When rock-salt NbC in Fm-3m is calculated with DFT-LDA (remark: doubtful), the density of states within about 0.4 eV of the Fermi level is 0.350 states/eV per atom.